Simulation summary

With r²SCAN+rVV10, we obtain for Cs3Sb2Br9 (P-3m1) a lattice vibrational entropy at 50 K of 207 J/(mol K), a lattice vibrational entropy at 100 K of 398 J/(mol K), a lattice vibrational entropy at 200 K of 623 J/(mol K), a lattice vibrational entropy at 298 K of 759 J/(mol K), a lattice vibrational entropy at 600 K of 1001 J/(mol K) and a lattice vibrational entropy at 1000 K of 1179 J/(mol K).
Calculations on Hg3AsS4Cl (P6_3mc) with r²SCAN+rVV10 yield a lattice vibrational entropy at 50 K of 80.1 J/(mol K), a lattice vibrational entropy at 100 K of 161.1 J/(mol K), a lattice vibrational entropy at 200 K of 279.9 J/(mol K), a lattice vibrational entropy at 298 K of 360.0 J/(mol K), a lattice vibrational entropy at 600 K of 511.2 J/(mol K) and a lattice vibrational entropy at 1000 K of 624.6 J/(mol K).
With r²SCAN, we obtain for juangodoyite Na2Cu(CO3)2 (P2_1/c) a lattice vibrational entropy at 50 K of 16 J/(mol K), a lattice vibrational entropy at 100 K of 59 J/(mol K), a lattice vibrational entropy at 200 K of 144 J/(mol K), a lattice vibrational entropy at 298 K of 210 J/(mol K), a lattice vibrational entropy at 600 K of 354 J/(mol K) and a lattice vibrational entropy at 1000 K of 480 J/(mol K).
With r²SCAN+rVV10, we obtain for K3SbSe3 (P2_13) a lattice vibrational entropy at 50 K of 56.7 J/(mol K), a lattice vibrational entropy at 100 K of 135.8 J/(mol K), a lattice vibrational entropy at 200 K of 242.2 J/(mol K), a lattice vibrational entropy at 298 K of 308.7 J/(mol K), a lattice vibrational entropy at 600 K of 429.1 J/(mol K) and a lattice vibrational entropy at 1000 K of 517.3 J/(mol K).